Computed values

r2SCAN run on Hf3VIr12 in P4/mmm finished: cell volume (Z = 1) = 239.0 Å³
LDA run on hexagonal SnZnS2 in P-6m2 finished: cell volume V (8 atoms) = 205.3 Å³
r2SCAN run on Y2MgBe4S in R-3m finished: volume of the conventional unit cell (hexagonal axes) = 384.2 Å³, number of formula units Z = 3, volume per atom = 16.01 Å³
PBEsol run on 3R delafossite CuYO2 finished: cell volume V (hexagonal axes) = 180.8 Å³, number of formula units Z = 3